Calculated properties

Cs4HfZrBr12 in R-3m | PBEsol | unit cell volume (hexagonal axes) 1886 Å³ | number of atoms in the cell 54
TiCo6Ge6 in P6/mmm | PET-OMat-S (machine-learned potential) | cell volume V 168.7 Å³ | number of formula units Z 1
CsH₃Na₂ in Immm | r²SCAN | cell volume V (Z = 2) 234.8 Å³
Bi2O2(SO3) in P1 | r²SCAN | cell volume V (8 atoms) 116.2 Å³
AuRuSc₂ in P4/mmm | PBEsol | cell volume (4 atoms) 69.07 Å³
Ag₇Sn₂ in P3̄m1 | PBEsol | unit-cell volume 162.8 Å³ | number of atoms in the cell 9
Co₃NiSi₄ in R3 | PBEsol | volume of the conventional unit cell (hexagonal axes) 255.9 Å³ | number of formula units Z 3
ZrSiCSn in P3m1 | PBEsol | volume of the conventional unit cell 153.5 Å³ | number of formula units Z 2
CTiW in P3m1 | r²SCAN | cell volume V (Z = 1) 37.59 Å³
O₂SrTl in Cmmm | r²SCAN | cell volume (16 atoms) 268.2 Å³
AuBi₄Pd₅ in Immm | PET-OMAD-S (machine-learned potential) | cell volume (20 atoms) 413.3 Å³ | volume per atom 20.66 Å³
Au₉K₂Mg in Pmmm | r²SCAN | conventional cell volume (12 atoms) 258.0 Å³ | volume per atom 21.50 Å³
As₄Ba₂Mg₂Si in Ibam | r²SCAN | cell volume V (Z = 4) 961.6 Å³
AgCl₄Sb in P1̄ | vdW-DF-C09 | volume of the conventional unit cell (6 atoms) 142.7 Å³
B2 LaSb | LAK | unit cell volume 65.35 Å³ | number of atoms in the cell 2
NbO₈Ti₂V in Cm | PET-OMat-S+D3(BJ) (machine-learned potential) | conventional cell volume 304.1 Å³ | number of atoms in the cell 24 | volume per atom 12.67 Å³
CdMn2SnO6 in P-3m1 | PBEsol | unit-cell volume (10 atoms) 117.7 Å³
YAlGe in Cmcm | PBEsol | unit cell volume (Z = 4) 261.0 Å³
SnGeO4 in Cmmm | PBE | unit cell volume 133.9 Å³ | number of formula units Z 2 | volume per atom 11.16 Å³
Al₃As₂InP₂ in C2 | PET-OMAD-S (machine-learned potential) | cell volume V 364.0 Å³ | number of formula units Z 2
AsK₄PZn in R3m | revPBE+D3(BJ) | unit cell volume (hexagonal axes, 21 atoms) 724.7 Å³ | volume per atom 34.51 Å³
AgRuW₂ in P4/mmm | r²SCAN | cell volume V (4 atoms) 61.30 Å³
HgPbSeTe in Pmm2 | PET-OMAD-S (machine-learned potential) | unit cell volume 146.3 Å³ | number of atoms in the cell 4 | volume per atom 36.58 Å³
Cd₃Hg₄Mg₄Zn in P4̄3m | MS-PBEl | volume of the unit cell 283.4 Å³ | number of formula units Z 1
CGeSi₂ in P6₃mc | PET-OMAD-S (machine-learned potential) | unit cell volume (8 atoms) 120.1 Å³
MgZn2S3 in C222 | PBEsol | unit cell volume (24 atoms) 487.1 Å³
CaCl₂O₄ in Ccce | r2SCAN+rVV10 | cell volume 392.0 Å³ | number of formula units Z 4 | volume per atom 14.00 Å³
IK₃Na₂Se₄ in P6₃/mmc | r2SCAN+rVV10 | conventional cell volume (Z = 2) 647.4 Å³
Au₂Zr in I4/mmm | PBE | unit cell volume (Z = 2) 114.4 Å³
Ba₂Mn₃O₂Sb₂ in I4/mmm | r²SCAN | unit cell volume 394.7 Å³ | number of formula units Z 2 | volume per atom 21.93 Å³
NiAs-type AuSn | PBE | volume of the unit cell (Z = 2) 95.17 Å³ | volume per atom 23.79 Å³
Al₃As₂Ge₅Si₂ in P4̄m2 | r²SCAN | conventional cell volume (Z = 1) 270.1 Å³ | volume per atom 22.51 Å³